Calculated properties

When Br2Cl6MgSn3 in C2/m, monoclinic is calculated with r2SCAN+rVV10, the computed smallest same-k valence-to-conduction gap with SOC is 2.40 eV.

When SrAg5Sn2 in Immm is calculated with r2SCAN meta-GGA, the λ_dip (reflectance) is 400 nm and the R at the reflectance dip is 43 %.

We ran HSE06 hybrid DFT on a Ga2O4Sn(100) slab in Ama2, orthorhombic (top layer SnO, then O, from the bulk band edges) and found that its surface electron affinity χ is 2.67 eV.

When GeKS4Tb in P2_1, monoclinic is calculated with r2SCAN+rVV10 and r2SCAN, the largest longitudinal component of the piezoelectric stress tensor in any direction is 0.29 C m⁻², the maximum longitudinal piezoelectric strain coefficient is 4.1 pC/N, the maximum piezoelectric strain constant in shear is 7.8 pC/N, the unsigned hydrostatic piezo coefficient d_h is 1.5 pC/N, the longitudinal g_max is 50.0 mV m/N and the largest squared thickness coupling factor is 1.2 %.

We ran r2SCAN meta-GGA on Fe4TaTi5 in P4/mmm, tetragonal and found that its Ti-3d N(E_F) per eV per Ti atom is 0.36, its Ta-5d N(E_F) per eV per Ta atom is 0.54 and its Fe-3d N(E_F) per eV per Fe atom is 0.18.

When N4Nb2TaZr in Pmm2, orthorhombic is calculated with WC, the density of electronic states g(E) within roughly 0.2 eV on either side of the Fermi level is 0.354 states/eV per atom.

We ran r2SCAN+rVV10 on Ag2SnTe3 in Fdd2, orthorhombic and found that its electronic density of states at the Fermi level N(E_F) is 0.005 per eV per atom.

We ran r2SCAN+rVV10 on Pt3RhTe8 in C2/m, monoclinic and found that its single-crystal elastic constant C44 is 55.0 GPa, its single-crystal elastic constant C55 is 31.4 GPa, its single-crystal elastic constant C66 is 31.1 GPa, its single-crystal elastic constant C15 is 0.1 GPa, its single-crystal elastic constant C25 is -16.9 GPa and its single-crystal elastic constant C35 is 16.5 GPa.

When Rb2S7Sb4 in P2_1/c, monoclinic is calculated with r2SCAN+rVV10, the density of states effective mass for electrons is 0.45 m_e, the electron effective density of states (Nc) at room temperature is 7.6e+18 cm⁻³, the gap to the next-higher conduction band is 0.62 eV, the effective mass (holes) is 1.3 m_e, the DOS effective mass m*_DOS (holes) is 2.1 m_e and the effective valence band density of states (300 K) is 7.6e+19 cm⁻³.

We ran r2SCAN+rVV10 on CaP6Sr8 in R-3, rhombohedral and found that its single-crystal elastic constant C15 is -11.3 GPa.

We ran r2SCAN+SOC on TiFe2Pt9 in P4/mmm and found that its orbital moment of Ti for a-axis magnetisation is 0.002 μ_B and its μ_orb of Ti (spins ∥ c) is -0.008 μ_B.

When CrF8Sr2 in C2/m, monoclinic is calculated with r2SCAN+U, the effective valence band density of states (300 K) is 7.8e+20 cm⁻³, the spacing between the uppermost valence band and the next one of like spin is 0.27 eV and the absolute energy difference between the majority- and minority-spin VBMs is 0.66 eV.

We ran r2SCAN+rVV10 on NiSe6Ta2 in C2/m, monoclinic and found that its atomic volume is 21.9 Å³ per atom.

We ran PBEsol+DMFT on Co5MoRhTa in P4/mmm, tetragonal and found that its maximum long-time d-shell magnetic moment in the paramagnetic phase is 0.297 μ_B, its maximum instantaneous local moment of a d shell is 1.760 μ_B and its quasiparticle mass renormalisation is 1.516.

We ran r2SCAN+rVV10 on AlClPo in Pnnm, orthorhombic and found that its occupation n_3p per Al atom is 1.7, its occupation n_6p per Po atom is 4.2, its occupied Po 6p band center relative to the valence band maximum is -1.82 eV, its occupation n_3p per Cl atom is 5.5 and its occupied Cl 3p band center relative to the valence band maximum is -3.09 eV.

When EuS6Ta2W in Amm2, orthorhombic (temperature: 300) is calculated with r2SCAN meta-GGA, the four-phonon contribution to the total scattering rate of heat-carrying phonons at room temperature (BTE, r2SCAN) is 6.8 % and the r2SCAN BTE mean free path Λ_50 at 50% thermal conductivity accumulation at room temperature is 59.4 nm.

We ran HSE06+SOC on AsAu2P2 in C2/m, monoclinic and found that its thermoelectric power of the undoped crystal at room temperature is -46 uV/K, its thermoelectric power of the undoped crystal at 600 K is -30 uV/K and its thermoelectric power of the undoped crystal at 900 K is -20 uV/K.

When Fm-3m ScSe(100) on Pnma IrGe(001) is calculated with r2SCAN+rVV10, the work of separation per unit area is 2.02 J m⁻², the d_min (film–substrate) is 2.74 Å and the Φ(ScSe) − Φ(IrGe) is -1.73 eV.

When F3TlYb in Pm-3m, cubic is calculated with DFT (PBEsol) (remark: doubtful: two programs disagree under PBEsol), the atomic volume is 16.3 Å³ per atom.

We ran r2SCAN meta-GGA on Al16Zn13 in I-43m, cubic and found that its reflectivity (450 nm) is 90 %, its reflectivity (550 nm) is 90 %, its reflectivity (633 nm) is 89 % and its reflectivity (650 nm) is 89 %.

We ran HSE06 hybrid DFT on La4SbScSe2 in P2/m, monoclinic (constrained to the La4BiSbSe2 lattice) and found that its density of electronic states g(E) within roughly 0.2 eV on either side of the Fermi level is 0.635 states/eV per atom.

When ClCs3O in Pnma, orthorhombic is calculated with r2SCAN meta-GGA, the rigidity modulus is 7 GPa and the tensile modulus is 18 GPa.

When Al(001) on CaF2(110) (fluorite structure) is calculated with r2SCAN+rVV10 (remark: this method failed a lab check: a work of adhesion's change between two substrates), the interface separation energy is 0.460 J m⁻², the W_adh (upper limit 2 × metal surface energy) is 0.463 J m⁻² and the angle of contact is 128 deg.

We ran r2SCAN with HSE06 band edges on Cl on O's site in X2-Y2SiO5 in C2/c (site 8f at 0.09 0.5 0.14, in the growth that favours it most) and found that its formation energy with the Fermi level at midgap is 1.73 eV.